Computed values

crystal & symmetry & system & method & remark & result \\
\hline
Mn$_2$NbV$_3$O$_{12}$ & C2/m & - & r2SCAN+U & - & mean electron effective mass 2.60 m_e \\
barytocalcite Ba$_{0.5}$Ca$_{0.5}$CO$_3$ & - & - & DFT (r2SCAN) & - & mean electron effective mass 1.70 m_e \\
Y2Ni3GaSn4 & P-4m2 & - & DFT (r2SCAN) & - & absorption of a small sphere in water (400 to 700 nm) 14 μm²/μm³; absorption of a small sphere in water (700 to 1350 nm) 5.8 μm²/μm³ \\
MgAg$_2$SiS$_4$(100) surface & I$\bar{4}$2m & 5.5 Å film & hybrid DFT (HSE06) & - & calculated smallest direct gap 3.459 eV \\
Mg4MnBi2Te2 & P3m1 & - & r2SCAN+rVV10 & - & gain of the lowest order found, collinear or not, over the try's own 10.1 meV per magnetic atom; gain of a non-collinear order with the crystal held 8.0 meV per magnetic atom; angle between the nearest spins that lie on no one line 120 °; gain of a non-collinear order over the lowest collinear one 7.8 meV per magnetic atom; gain of a non-coplanar order over the lowest flat or collinear one 0.0 meV per magnetic atom; lead of the lowest order, collinear or not, over parallel spins 87 meV per magnetic atom \\
Hf$_3$Al$_3$C$_5$(0001) (P6$_3$/mmc)/TiRu(111) (Pm$\bar{3}$m) stack & - & - & r2SCAN+rVV10 & - & work of separation 3.75 J/m²; shortest distance across 2.37 Å; contact potential -0.764 eV \\
KLaNb$_6$Cl$_{18}$ & R3 & - & r2SCAN+rVV10 & - & energy above hull 0.0 meV/atom; cohesive energy 4.53 eV/atom; density 3.55 g/cm³ \\
F-43m InAs(110) on P63/mmc MoSe2(0001), fit 2 & - & - & r2SCAN+rVV10 with HSE06 band edges & - & valence offset (film less substrate) 0.258 eV; conduction offset (film less substrate) -0.853 eV \\
KPt(PO$_4$)$_2$ & P$\bar{3}$ & - & DFT (r2SCAN) & - & Curie temperature 33 K; mean field temperature 72 K; Curie Weiss temperature 72 K; magnon bandwidth 64 meV \\
V$_2$RhPt & P4/mmm & - & DFT (PBEsol) & - & density of states within about 0.2 eV of the Fermi level 0.939 states/eV per atom; mean Fermi velocity 3.915 10⁵ m/s; shear modulus (Hill average) 132.4 GPa; Young's modulus (Hill average) 340.3 GPa; elastic constant C11 522.4 GPa; elastic constant C12 98.94 GPa \\
Ba$_3$Ca$_2$Si$_2$N$_6$ & C2/c & at 300 K & DFT (r2SCAN) & - & frequency below which heat is carried in 100 nm grains (50%) 57 cm-1; frequency below which heat is carried in 100 nm grains (90%) 258 cm-1 \\
BaNb$_4$O$_5$F & P4/mmm & - & DFT (r2SCAN) & - & bulk modulus 180 GPa \\
In$_{0.4375}$Ga$_{0.5625}$As$_{0.9375}$P$_{0.0625}$/InAlAs (56.25% In) interface on InP(001) & - & - & HSE06 + spin-orbit coupling & - & electron barrier from the first layer into the second 0.387 eV; hole barrier from the first layer into the second 0.222 eV; calculated first layer's gap 0.684 eV; calculated second layer's gap 1.293 eV \\
Y$_2$HfO$_5$ & Cmcm & - & DFT (r2SCAN) & - & mean on site force constant (Y) 275 N/m; mean on site force constant (Hf) 370 N/m; mean on site force constant (O) 192 N/m \\
Mg$_2$WRh$_3$ & P4/mmm & - & DFT (r2SCAN) & - & states at the Fermi level 0.62 per eV per atom \\
SrNiZnSi & R3m & - & r2SCAN-L & - & density of states within about 0.2 eV of the Fermi level 0.562 states/eV per atom; mean Fermi velocity 4.676 10⁵ m/s \\
At4Cl & P1 & - & r2SCAN+rVV10 & - & formation energy -0.07 eV/atom \\
FeNi8 & I4/mmm & dilute Bi solute & DFT (r2SCAN) & it replaces Fe & heat of solution at saturation 1.91 eV; change of volume 11.8 Å³ per solute atom \\
Au$_5$InSi & P4/mmm & - & DFT (r2SCAN) & - & states at the Fermi level 0.29 per eV per atom \\
Pmc21 ScAlN2(100) [wurtzite (11-20)] on R-3m LaCuO2(01-12) & - & - & r2SCAN+rVV10 & - & work of separation 1.51 J/m²; shortest distance across 1.82 Å; interface dipole 1.46 eV \\
BaAgPuTe$_3$ & Cmcm & - & r2SCAN+rVV10 & - & field gradient Vzz (Ag) 1.74 ×10²¹ V/m²; field gradient's asymmetry (Ag) 0.99; field gradient Vzz (Ba) -2.53 ×10²¹ V/m²; field gradient's asymmetry (Ba) 0.08; quadrupole coupling size (Ba) 14.4 MHz; highest NQR line (Ba) 7.22 MHz \\
Ba$_2$FeSbS$_5$ & Pnma & at 300 K & r2SCAN+rVV10 & - & cubic forces at classical thermal displacements percent of harmonic 20; four phonon percent of heat carrying phonons scattering 4; tunnelling percent of conductivity 9 \\
C$_{12}$H$_{10}$Dy$_2$O$_{16}$ & P$\bar{1}$ & sulfur replacing oxygen, site 2i at 0.19 0.44 0.43 & r2SCAN+rVV10 with HSE06 band edges & 4f levels left out & transition level below conduction band (+2/+1) 4.54 eV; transition level above valence band (+1/0) 1.04 eV; transition level below conduction band (+1/0) 3.67 eV; transition level above valence band (0/-1) 4.12 eV \\
KPuBr$_5$ & C2/c & - & r2SCAN+rVV10 shifted to the HSE06 gap & - & refractive index at long wavelengths 1.96; electronic permittivity 3.85; refractive index at 589 nm 2.36; birefringence at long wavelengths 0.190; birefringence at 589 nm 0.700; onset of direct absorption at 1 per μm 2.08 eV \\